{"compound": "CaLaPd2", "space_group": "Fm-3m", "method": "r2SCAN", "formation energy [eV per atom]": -0.74}
{"compound": "Al4P6S18", "space_group": "C2", "method": "r²SCAN+rVV10", "formation energy [eV per atom]": -0.63}
{"compound": "In4N5Sc", "space_group": "F-43m", "method": "r2SCAN", "formation energy [eV per atom]": -0.21}
{"compound": "Ga3SnSr4", "space_group": "Pmm2", "method": "r2SCAN", "formation energy [eV per atom]": -0.57}
{"compound": "Mn4Ga2GeC", "space_group": "P-3m1", "method": "SevenNet-l3i5 (machine-learned potential)", "formation energy [eV per atom]": -0.08}
{"compound": "ClNa3O4W", "space_group": "P4/nmm", "method": "rVV10", "formation energy [eV per atom]": -2.25}
{"compound": "HgPb4S5", "space_group": "R-3m", "method": "HSE06", "formation energy [eV per atom]": -0.45}
{"compound": "Ba4SrU3O12", "space_group": "C2", "method": "r²SCAN+U", "formation energy [eV per atom]": -3.44}
{"compound": "IrMoRe2Ta4", "space_group": "Pmmm", "method": "HSE06", "formation energy [eV per atom]": -0.54}
{"compound": "W4AuGeC2", "space_group": "P-6m2", "method": "SevenNet-0 (machine-learned potential)", "formation energy [eV per atom]": 0.02}
{"compound": "AgInSeSnTe3", "space_group": "P1", "method": "SCAN", "remark": "doubtful: it includes the strain energy of another functional's geometry", "formation energy [eV per atom]": -0.27}
{"compound": "AuB3Ti2", "space_group": "P-3m1", "method": "r2SCAN", "formation energy [eV per atom]": -0.91}
{"compound": "AgNb2", "space_group": "Fmmm", "method": "r2SCAN", "formation energy [eV per atom]": 0.09}
{"compound": "ZrTi2H4", "space_group": "I41/a", "method": "r2SCAN", "formation energy [eV per atom]": -0.49}
{"compound": "Co2CuGe2", "space_group": "Pmma", "method": "r2SCAN", "formation energy [eV per atom]": -0.06}
{"compound": "Ni4PbSc", "space_group": "Cmmm", "method": "r²SCAN+rVV10", "remark": "doubtful: it includes the strain energy of another functional's geometry", "formation energy [eV per atom]": -0.12}
{"compound": "Ag2GaSiSr", "space_group": "I4mm", "method": "r2SCAN", "formation energy [eV per atom]": -0.32}
{"compound": "Fe5Ni6V", "space_group": "C2/m", "method": "r2SCAN", "formation energy [eV per atom]": -0.11}
{"compound": "Hf2MoSi2", "space_group": "P4/mbm", "method": "r2SCAN", "formation energy [eV per atom]": -0.81}
{"compound": "B3Gd2LiO10Si", "space_group": "Pc", "method": "r2SCAN", "formation energy [eV per atom]": -3.08}
{"compound": "CoNi3S2Se2", "space_group": "Cmm2", "method": "r2SCAN", "formation energy [eV per atom]": -0.36}
{"compound": "NiO2F", "space_group": "P-1", "method": "r²SCAN+U+rVV10", "formation energy [eV per atom]": -1.02}
{"compound": "Ge4WZr", "space_group": "P6_422", "method": "r2SCAN", "formation energy [eV per atom]": -0.15}
{"compound": "KMnCrCl6", "space_group": "P-31c", "method": "r²SCAN+U+rVV10", "formation energy [eV per atom]": -1.68}
{"compound": "KTaTe3", "space_group": "Pnma", "method": "r2SCAN", "formation energy [eV per atom]": -0.65}
{"compound": "2H-NbSe2", "space_group": "P63/mmc", "method": "r²SCAN+rVV10", "formation energy [eV per atom]": -1.01}
{"compound": "h-HoMnO3", "method": "vdW-DF-cx", "formation energy [eV per atom]": -2.81}
{"compound": "LaV2Ge2", "space_group": "I4/mmm", "method": "r2SCAN", "formation energy [eV per atom]": -0.57}
{"compound": "Ag4Au4In", "space_group": "I4/mmm", "method": "r2SCAN", "formation energy [eV per atom]": -0.10}
{"compound": "FeS4V2", "space_group": "C2/m", "method": "SevenNet-l3i5 (machine-learned potential)", "formation energy [eV per atom]": -0.83}
{"compound": "Cl2NpO", "space_group": "Immm", "method": "r²SCAN+rVV10", "formation energy [eV per atom]": -2.71, "experiment": "Cl2NpO (Pbam): formation enthalpy -245.8 kcal/mol (298 K)"}
{"compound": "CuMoTiZr", "space_group": "F-43m", "method": "r2SCAN", "formation energy [eV per atom]": -0.05}